Calculated properties

InGaAs (43.75% In)/In₀.₂₅Al₀.₇₅As₀.₈₇₅P₀.₁₂₅ heterojunction (substrate: InP(001)) by HSE06+SOC → electron barrier from the first layer into the second 0.714 eV, hole barrier from the first layer into the second 0.365 eV, calculated first layer's gap 0.627 eV, calculated second layer's gap 1.71 eV
Ba₀.₅Pb₀.₅TiO₃/KNbO₃ heterojunction (substrate: Ba₀.₅Pb₀.₅TiO₃(001)) by a dielectric-dependent hybrid+SOC (remark: this method failed a lab check: barrier for electrons) → electron barrier from the first layer into the second -0.384 eV
In₀.₄₃₇₅Ga₀.₅₆₂₅As₀.₇₅P₀.₂₅/InAsP (43.75% P) heterojunction (substrate: InP(001)) by HSE06+SOC → electron barrier from the first layer into the second -0.106 eV, hole barrier from the first layer into the second 0.064 eV, calculated first layer's gap 0.808 eV, calculated second layer's gap 0.767 eV
β-(Al₀.₃₇₅Ga₀.₆₂₅)₂O₃/β-Al₀.₂₅In₀.₅Ga₁.₂₅O₃ heterojunction (substrate: β-Ga₂O₃(010)) by a dielectric-dependent hybrid+SOC → electron barrier from the first layer into the second -1.099 eV, calculated first layer's gap 5.781 eV, calculated second layer's gap 4.582 eV
SiGe (34.375% Ge)/SiSn (6.25% Sn) heterojunction (substrate: Si(001)) by HSE06+SOC → electron barrier from the first layer into the second -0.134 eV, hole barrier from the first layer into the second 0.104 eV, calculated first layer's gap 0.875 eV, calculated second layer's gap 0.846 eV
InAlAs (31.25% In)/In₀.₁₈₇₅Ga₀.₈₁₂₅As₀.₃₇₅Sb₀.₆₂₅ heterojunction (substrate: InP(001)) by HSE06+SOC → electron barrier from the first layer into the second -0.325 eV, hole barrier from the first layer into the second -0.913 eV, calculated first layer's gap 1.709 eV, calculated second layer's gap 0.471 eV
In0.75Al0.125Ga0.125As0.5625P0.4375/In0.875Ga0.125As0.6875P0.3125 on InP(001) by HSE06+SOC → electron barrier from the first layer into the second -0.229 eV, hole barrier from the first layer into the second -0.177 eV, calculated first layer's gap 1.07 eV, calculated second layer's gap 0.668 eV
InAs0.3125P0.6875/In0.75Ga0.25As0.625P0.375 on InP(001) by HSE06+SOC → electron barrier from the first layer into the second -0.100 eV, hole barrier from the first layer into the second -0.100 eV, calculated first layer's gap 1.020 eV, calculated second layer's gap 0.820 eV